{"compound": "Sr2Rh4ZnGe3", "space_group": "P-4m2, no. 115", "method": "r2SCAN", "real relative permittivity (n² − k²) at 633 nm": -4.0, "absorptive part ε2 of the complex permittivity for 633 nm light": 17}